compound, space group, theory, remark, result
AgAuCl4, P4/mbm, rev-vdW-DF2, -, unit-cell volume 287.2 Å³; number of atoms in the cell 12; volume per atom 23.93 Å³
TiNb2Sb, P42/mmc, BEEF-vdW, -, unit-cell volume (8 atoms) 146.6 Å³; volume per atom 18.32 Å³
Hf5Te4, I4/m, PET-MAD-S 1.6 (machine-learned potential), -, unit-cell volume (Z = 2) 435.0 Å³
LaY2LuO6, P3m1, LDA, -, unit-cell volume 133.1 Å³; number of formula units Z 1; volume per atom 13.31 Å³
Co5NiCu, R3m, PET-OMat-S (machine-learned potential), -, "unit-cell volume (hexagonal axes, Z = 3) 230.4 Å³"
Ca2CdO6Se, R-3, CHGNet 0.3.0+D3(BJ) (machine-learned potential), -, "unit-cell volume (hexagonal axes, Z = 3) 366.8 Å³"
Cs2HfO12W3, R-3m, r²SCAN, -, "unit-cell volume (hexagonal axes, Z = 3) 849.4 Å³"
In3MgPd2, Cmcm, r²SCAN, -, unit-cell volume 498.0 Å³; number of formula units Z 4
Al4Ca2CuPd, Amm2, GGA-PBEsol, -, unit-cell volume 303.8 Å³; number of formula units Z 2; volume per atom 18.99 Å³
Al2FeZr6, P-62m, GGA-PBEsol, -, unit-cell volume (9 atoms) 175.5 Å³
Al6La2Zn3, P-62m, GGA-PBEsol, -, unit-cell volume 217.1 Å³; number of formula units Z 1
Ag2F8Ti, P-3m1, SevenNet-0 (machine-learned potential), -, unit-cell volume 161.7 Å³; number of atoms in the cell 11
AlInO3, P63/mmc, PET-OMat-S (machine-learned potential), -, unit-cell volume (10 atoms) 112.4 Å³
Cu2S4SnZn, Fmm2, GGA-PBEsol, doubtful: it relaxed to a cell whose proportions differ from the given one's by over 8%, unit-cell volume 621.4 Å³; number of atoms in the cell 32; volume per atom 19.42 Å³
Al2AsP, I-42d, r2SCAN+rVV10, -, unit-cell volume 344.6 Å³; number of formula units Z 4
Ag2PtY, I4/mmm, r²SCAN, -, unit-cell volume (8 atoms) 150.7 Å³
GeNi2Se4, Fd-3m, WC, -, unit-cell volume 1085 Å³; number of atoms in the cell 56
MgZnSSe, P3m1, PET-OMat-S (machine-learned potential), -, unit-cell volume (4 atoms) 93.71 Å³
BaO3Re, Pn-3, r²SCAN, -, unit-cell volume 858.6 Å³; number of atoms in the cell 60; volume per atom 14.31 Å³
cubic PdSe2, -, PET-OMat-S (machine-learned potential), -, unit-cell volume (12 atoms) 247.8 Å³; volume per atom 20.65 Å³
CGeSn, Imm2, r²SCAN, -, unit-cell volume 208.7 Å³; number of formula units Z 4
CuGd2Zn2, C2/m, GGA-PBEsol, -, unit-cell volume 405.2 Å³; number of atoms in the cell 20
HfSbTc, Pnma, r²SCAN, -, unit-cell volume (Z = 4) 231.1 Å³
CaZn2SnSi, I-4m2, r²SCAN, -, unit-cell volume (Z = 2) 206.6 Å³; volume per atom 20.66 Å³